{"compound": "AlTi3C", "space_group": "Pm-3m", "method": "r2SCAN meta-GGA", "theoretical density [g/cc]": 4.19, "signed distance to the hull of all other phases (positive above) [meV atom⁻¹]": -10, "cohesive energy (E_coh) [eV/atom]": 5.72, "density of states at the Fermi level [per eV per atom]": 0.53}
{"compound": "Ge2TeI2", "space_group": "R-3m", "method": "rev-vdW-DF2", "theoretical density [g/cc]": 5.43, "signed distance to the hull of all other phases (positive above) [meV atom⁻¹]": 23}
{"compound": "SrRu3B2", "space_group": "P6/mmm", "method": "r2SCAN meta-GGA", "theoretical density [g/cc]": 8.36, "cohesive energy (E_coh) [eV/atom]": 5.71, "density of states at the Fermi level [per eV per atom]": 0.64}
{"compound": "Ni2NaGeO6", "space_group": "Cmcm", "method": "r²SCAN+rVV10", "theoretical density [g/cc]": 4.44, "signed distance to the hull of all other phases (positive above) [meV atom⁻¹]": 32, "cohesive energy (E_coh) [eV/atom]": 4.65, "density of states at the Fermi level [per eV per atom]": 0.27}
{"compound": "Au2Li", "space_group": "Fd-3m", "method": "r2SCAN meta-GGA", "theoretical density [g/cc]": 11.56, "signed distance to the hull of all other phases (positive above) [meV atom⁻¹]": 93, "cohesive energy (E_coh) [eV/atom]": 3.14, "density of states at the Fermi level [per eV per atom]": 0.28}
{"compound": "Cs3NiO5C", "space_group": "P-1", "method": "r²SCAN+U", "theoretical density [g/cc]": 4.14, "signed distance to the hull of all other phases (positive above) [meV atom⁻¹]": 24}
{"compound": "B2 YZn", "space_group": "Pm-3m", "method": "r2SCAN meta-GGA", "theoretical density [g/cc]": 5.65, "signed distance to the hull of all other phases (positive above) [meV atom⁻¹]": -25, "cohesive energy (E_coh) [eV/atom]": 3.19, "density of states at the Fermi level [per eV per atom]": 0.92}
{"compound": "Sr3EuS4", "space_group": "Pm-3m", "method": "DFT (PBE)", "theoretical density [g/cc]": 4.14, "signed distance to the hull of all other phases (positive above) [meV atom⁻¹]": 15, "cohesive energy (E_coh) [eV/atom]": 4.53, "density of states at the Fermi level [per eV per atom]": 0.16}
{"compound": "MnRhF6", "space_group": "P-1", "method": "r²SCAN+U", "theoretical density [g/cc]": 4.70, "signed distance to the hull of all other phases (positive above) [meV atom⁻¹]": 30}
{"compound": "Bi2ScLiK2", "space_group": "Ibam", "method": "DFT (PBE)", "theoretical density [g/cc]": 4.36, "signed distance to the hull of all other phases (positive above) [meV atom⁻¹]": -71, "cohesive energy (E_coh) [eV/atom]": 2.68}
{"compound": "SrCoTe2O6", "space_group": "P2_1", "method": "r²SCAN+U", "theoretical density [g/cc]": 5.49}
{"compound": "barium iron molybdate (Ba2FeMoO6)", "space_group": "I4/mmm", "method": "r2SCAN meta-GGA", "theoretical density [g/cc]": 6.60, "signed distance to the hull of all other phases (positive above) [meV atom⁻¹]": 11, "cohesive energy (E_coh) [eV/atom]": 5.71, "density of states at the Fermi level [per eV per atom]": 0.19}
{"compound": "KBSe2", "space_group": "Fddd", "method": "r²SCAN+rVV10", "theoretical density [g/cc]": 3.50, "signed distance to the hull of all other phases (positive above) [meV atom⁻¹]": 46, "cohesive energy (E_coh) [eV/atom]": 3.87}
{"compound": "Pd4Y2P3", "space_group": "I-4m2", "method": "r2SCAN meta-GGA", "theoretical density [g/cc]": 7.30, "cohesive energy (E_coh) [eV/atom]": 4.98, "density of states at the Fermi level [per eV per atom]": 0.20}
{"compound": "magnesium oxide (MgO)", "system": "non-spin-polarized", "method": "r2SCAN meta-GGA", "theoretical density [g/cc]": 3.60, "cohesive energy (E_coh) [eV/atom]": 5.25, "lab value": "MgO (periclase, Fm-3m): density = 3.58 g/cm³ (298 K); MgO (rocksalt, Fm-3m): cohesive energy = 5.13 eV per atom"}
{"compound": "Sc3LiO4", "space_group": "Pm-3m", "method": "r2SCAN meta-GGA", "theoretical density [g/cc]": 4.12, "signed distance to the hull of all other phases (positive above) [meV atom⁻¹]": 17, "cohesive energy (E_coh) [eV/atom]": 6.34, "density of states at the Fermi level [per eV per atom]": 0.20}
{"compound": "K2HfB2O6", "space_group": "R-3m", "method": "r2SCAN meta-GGA", "theoretical density [g/cc]": 4.44, "signed distance to the hull of all other phases (positive above) [meV atom⁻¹]": -40, "cohesive energy (E_coh) [eV/atom]": 6.28}
{"compound": "MoNbH2", "space_group": "P-6m2", "method": "r2SCAN meta-GGA", "theoretical density [g/cc]": 8.45, "signed distance to the hull of all other phases (positive above) [meV atom⁻¹]": 170, "cohesive energy (E_coh) [eV/atom]": 4.22, "density of states at the Fermi level [per eV per atom]": 0.55}
{"compound": "mercury(I) oxide (Hg2O)", "space_group": "Cmcm", "method": "DFT (PBEsol)", "theoretical density [g/cc]": 11.80}
{"compound": "ZrMgAc2O6", "space_group": "P2_1/c", "method": "r2SCAN meta-GGA", "theoretical density [g/cc]": 7.99, "signed distance to the hull of all other phases (positive above) [meV atom⁻¹]": -25, "cohesive energy (E_coh) [eV/atom]": 6.74}
{"compound": "AlVO4", "space_group": "P-1", "system": "no spin", "method": "r2SCAN meta-GGA", "theoretical density [g/cc]": 4.25, "cohesive energy (E_coh) [eV/atom]": 6.07}
{"compound": "Bi2LuO4I", "space_group": "P4/mmm", "method": "DFT (PBE)", "theoretical density [g/cc]": 8.71, "signed distance to the hull of all other phases (positive above) [meV atom⁻¹]": -18, "cohesive energy (E_coh) [eV/atom]": 4.75}
{"compound": "TaCoO4", "space_group": "I4_1md", "method": "DFT (PBE)", "theoretical density [g/cc]": 8.01, "cohesive energy (E_coh) [eV/atom]": 6.28}
{"compound": "Ca2CrWO6", "space_group": "P21/c", "method": "r²SCAN+U", "theoretical density [g/cc]": 6.02}
{"compound": "CoMn2Ge2", "space_group": "C2/m", "method": "r2SCAN meta-GGA", "theoretical density [g/cc]": 7.24, "cohesive energy (E_coh) [eV/atom]": 3.97, "density of states at the Fermi level [per eV per atom]": 0.517}
{"compound": "Ra2PI", "space_group": "R-3m", "method": "r²SCAN+rVV10", "theoretical density [g/cc]": 5.81, "cohesive energy (E_coh) [eV/atom]": 3.66}
{"compound": "Nb2EuBaO6", "space_group": "P4/mmm", "method": "r2SCAN meta-GGA", "theoretical density [g/cc]": 7.06, "signed distance to the hull of all other phases (positive above) [meV atom⁻¹]": 19, "cohesive energy (E_coh) [eV/atom]": 6.49, "density of states at the Fermi level [per eV per atom]": 0.27}
{"compound": "RbSnF3", "space_group": "P63mc", "method": "r2SCAN meta-GGA", "theoretical density [g/cc]": 3.11, "signed distance to the hull of all other phases (positive above) [meV atom⁻¹]": 93, "cohesive energy (E_coh) [eV/atom]": 3.94}
{"compound": "LiC3", "space_group": "P6/mmm", "method": "r2SCAN meta-GGA", "theoretical density [g/cc]": 2.41, "signed distance to the hull of all other phases (positive above) [meV atom⁻¹]": 84, "cohesive energy (E_coh) [eV/atom]": 6.06, "density of states at the Fermi level [per eV per atom]": 0.11}
{"compound": "ErTbCl6", "space_group": "P-3", "method": "r2SCAN meta-GGA", "theoretical density [g/cc]": 4.63, "signed distance to the hull of all other phases (positive above) [meV atom⁻¹]": 29}
{"compound": "CuTbBaS3", "space_group": "Cmcm", "method": "r²SCAN+rVV10", "theoretical density [g/cc]": 5.52, "signed distance to the hull of all other phases (positive above) [meV atom⁻¹]": -74}
{"compound": "rubidium ferrite (RbFeO2)", "space_group": "Fd-3m", "method": "r2SCAN meta-GGA", "theoretical density [g/cc]": 3.85, "signed distance to the hull of all other phases (positive above) [meV atom⁻¹]": 75, "cohesive energy (E_coh) [eV/atom]": 4.48}